Calculated properties

Formula; Symmetry; System; Method; Remark; Result
(110) WGe2 surface; I4/mmm; -; r2SCAN; -; E_vac − EF 4.31 eV
V3Fe5; R32; -; PET-OMat-S (machine-learned potential); -; mean atomic volume 11.8 Å³ per atom
Cs2TlSbO4; I-4; -; r2SCAN+rVV10; -; "distance to the convex hull 81 meV/atom; cohesive energy per atom 3.76 eV/atom; theoretical density 5.74 g/cc; SOC-corrected formation energy -1.473 eV/atom"
In2ZrCl6; P-3m1; cell parameters taken from In2TiCl6; HSE06+BSE; -; "binding energy of the lowest Q = 0 exciton 0.626 eV; n at 589 nm including e–h interaction 2.434"
La3Bi; Pm-3m; -; r2SCAN+rVV10; -; "CIE 1976 lightness 81; redness (a*) -1; CIELAB b* 14; C* value in CIELAB color space 14"
hexagonal GaN; -; N(1s) photoemission peak; HSE06; -; core-level binding energy referenced to the VBM 394.70 eV
full-Heusler HfCo2Sn; -; -; HSE06; doubtful; spin polarization near the Fermi level -4.97 %
ordered SiSe1.5S0.5; Cm; -; r2SCAN; -; "n for E ∥ (θ = 8° from z, φ = 180° from x) 1.944; n for E ∥ (θ = 82° from z, φ = 0° from x) 2.046; refractive index nb (E ∥ b) 2.383"